Computed values

Task: estimate the PBEsol result for MgSrZn5 (space group I-4m2).
Answer: unit cell volume (14 atoms) 251.8 Å³

Task: estimate the r2SCAN result for BSb2Ti3Zr3 (space group P-62m).
Answer: unit cell volume 167.7 Å³ and number of atoms in the cell 9

Task: estimate the PBEsol result for B2Co2Mo (space group I4/mmm).
Answer: unit cell volume 91.15 Å³, number of atoms in the cell 10 and volume per atom 9.115 Å³

Task: estimate the PET-MAD-S 1.6 (machine-learned potential) result for Sn2GeTe3 (space group Immm).
Answer: unit cell volume 367.2 Å³ and number of atoms in the cell 12

Task: estimate the MS2 result for γ-MoC (space group P-6m2).
Answer: unit cell volume 20.62 Å³ and number of formula units Z 1

Task: estimate the HSE06+D3 result for Se3TeZr2 (space group C2/m).
Answer: unit cell volume 659.6 Å³, number of formula units Z 4 and volume per atom 27.48 Å³

Q: What does PBEsol give for AlGaSb2 (space group R3m)?
A: The unit cell volume (hexagonal axes) is 346.1 Å³ and the number of formula units Z is 3.

Q: What does PET-OMAD-S (machine-learned potential) give for N7Ti4V3 (space group C2/m)?
A: The unit cell volume is 250.2 Å³ and the number of atoms in the cell is 28.

Q: What does PBEsol give for BaIn4O8Pb (space group Pm)?
A: The unit cell volume (14 atoms) is 260.4 Å³.

Task: estimate the HSE06 result for AlGa2InN2P2 (space group Pm).
Answer: unit cell volume 130.9 Å³ and number of atoms in the cell 8

Q: What does PBEsol give for Al2Cu2IrNiTi2 (space group P-4m2)?
A: The unit cell volume is 106.2 Å³, the number of atoms in the cell is 8 and the volume per atom is 13.28 Å³.

Q: What does PET-MAD-S 1.6+D3(BJ) (machine-learned potential) give for KNbO3 (space group Pm-3m)?
A: The unit cell volume (5 atoms) is 63.49 Å³.